diamond cubic Si (Fd-3m)
functional: DFT (LDA)
unit cell volume: 156.5 Å³
number of atoms in the cell: 8

Cd₂Hg₂ZnS₅ (I4̄m2)
functional: PET-OMat-S (machine-learned potential)
volume of the unit cell (20 atoms): 503.3 Å³
volume per atom: 25.17 Å³

RuPdSi₄ (R3̄m)
functional: DFT-PBE
unit-cell volume (hexagonal axes, Z = 3): 287.4 Å³

CuAu₂GeP₂ (P1̄)
functional: r2SCAN+rVV10
unit cell volume: 1282 Å³
number of atoms in the cell: 72

ordered Sc₀.₅Al₀.₅N (P3m1)
functional: PET-MAD-S 1.6+D3(BJ) (machine-learned potential)
conventional cell volume (4 atoms): 49.00 Å³
volume per atom: 12.25 Å³

BiSb5O8S (P1)
functional: DFT-PBEsol
cell volume (Z = 1): 259.7 Å³

Hf₂ZrGeO₈ (Pmm2)
functional: PET-OMat-S (machine-learned potential)
cell volume V (Z = 1): 134.5 Å³
volume per atom: 11.21 Å³

Tl₂Cu₂ZrSe₄ (C2/m)
functional: SevenNet-0 (machine-learned potential)
unit cell volume (18 atoms): 435.0 Å³

C₄H₄As₈ (P2₁/c)
functional: DFT-r2SCAN
cell volume: 611.3 Å³
number of atoms in the cell: 32
volume per atom: 19.10 Å³

MnSnAl (P4₂/mmc)
functional: SevenNet-l3i5 (machine-learned potential)
unit-cell volume: 110.2 Å³
number of formula units Z: 2

Li2AlMoO4 (P2/c)
functional: r2SCAN+U
cell volume: 142.4 Å³
number of formula units Z: 2

CsHgSbCl₆ (P312)
functional: SCAN
cell volume (9 atoms): 321.1 Å³